formula  symmetry  case  theory  remark  result
Na4U3HfN8  R-3m  -  DFT (r2SCAN)  -  distance to the convex hull 8 meV atom⁻¹; cohesive energy E_c 5.37 eV per atom; crystal density 7.92 g/cm3; ΔE_f with SOC -1.321 eV per atom
Ru2Ta3W  No. 74  -  DFT (r2SCAN)  -  density of states at the Fermi energy 0.55 per eV per atom
As2O6Sr  No. 162  Li substitutional on Sr (LiSr)  r²SCAN with HSE06 band edges  -  full width at half maximum of the emission band at 300 K for electron capture at charge 0 0.75 eV
CuMgPtSn  No. 216  -  PBEsol+SOC  -  lowest optical-branch frequency at the BZ center (negative for an imaginary mode) 75.62 cm⁻¹
Ag4Ba3  No. 12  -  DFT (r2SCAN)  -  shortest Ag–Ag bond length 2.80 angstrom; NN Ba–Ag separation 3.45 angstrom
Bi4Sc7Zr  No. 121  -  PET-OMat-S (machine-learned potential)  -  elastic constant C44 19.82 GPa; isotropic Poisson ratio (VRH) 0.317; longitudinal wave velocity of the polycrystalline aggregate 3.859 km/s; transverse acoustic velocity v_T in polycrystalline form 1.998 km/s; θ_D from elastic constants 228.0 K
stibioclaudetite (AsO3Sb)  No. 14  Sb-site vacancy (VSb), growth conditions most conducive to defect formation  r²SCAN+rVV10 with HSE06 band edges  further charges may be stable  formation energy at the VBM for charge state +1 2.24 eV; formation energy at the VBM for charge state 0 4.84 eV; formation energy at the VBM for charge state -1 5.93 eV; formation energy at the VBM for charge state -3 10.37 eV
F-43m ZnTe(110) on I-42d AgAlSe2(101)  -  -  r²SCAN+rVV10  -  ideal work of separation 0.257 J m⁻²; shortest nearest-neighbour distance across the interface 2.45 angstrom; dipole-induced potential shift at the interface -0.374 eV
Ir4MgSn6  No. 121  Sn-119 Moessbauer spectrometry  DFT (r2SCAN)  -  ⟨δ⟩ relative to CaSnO3 or SnO2 1.75 mm/s
AgCl6CsMn2  No. 15  -  r²SCAN+U+rVV10  -  distance to the convex hull 59 meV atom⁻¹; crystal density 3.36 g/cm3
Hf2NiRhCu2Al2  P-4m2  -  DFT (r2SCAN)  -  plasma frequency ω_p 3.84 eV; root-mean-square Fermi velocity 3.94 ×10⁵ m/s; product of electrical resistivity ρ and carrier mean free path λ 13.8 ×10⁻¹⁶ Ω m²; minimum plasma energy ħω_p 3.78 eV; highest plasma frequency ω_p in any direction 3.95 eV; ρλ along the most favorable axis 13.6 ×10⁻¹⁶ Ω m²
B6Mn7Si2  No. 119  -  DFT (r2SCAN)  -  ΔH_f -0.39 eV per atom